First-principles data

r2SCAN run on Ba2Cr2OSe2F2 [I4/mmm] finished: Cr quadrupolar coupling constant CQ (absolute value) = 22.0 MHz, highest Cr NQR frequency = 11.0 MHz, principal component of the electric field gradient at the oxygen site = -6.75 ×10²¹ V/m², electric field gradient asymmetry η at the oxygen nucleus = 0.00, O quadrupolar coupling constant CQ (absolute value) = 4.18 MHz, highest O NQR frequency = 1.25 MHz
r2SCAN run on SrMg3Au3 [P6_3/m] finished: Mg quadrupolar coupling constant CQ (absolute value) = 6.90 MHz, highest Mg NQR frequency = 2.06 MHz